We ran r2SCAN+rVV10 on Cd2Ba5Sb4O2 in C2/m and found that its elastic modulus c46 is 5.7 GPa. We ran r2SCAN+rVV10 on YLaH2I4 in P-6m2 and found that its electron effective mass m_n* (density of states) is 2.7 m_e, its CB effective density of states at 300 K is 1.1e+20 per cm³, its ΔE to next CB is 0.39 eV, its effective hole mass is 2.3 m_e, its density of states effective mass of holes is 5.0 m_e and its effective density of states in the valence band at 300 K is 2.8e+20 per cm³. When Ti2MgO4 in R3m (wavelength: 555, thickness: 200) is calculated with DFT-r2SCAN, the CIELAB red–green component is 26, the yellowness (b*) is 29, the chroma C* is 39, the solar absorptance of a flat surface is 65 % and the spectral bandwidth of optical hyperbolicity is 0.29 eV. When C26H30N8NiS4 in P-1 is calculated with r2SCAN+rVV10, the computed minimum direct band gap is 1.36 eV.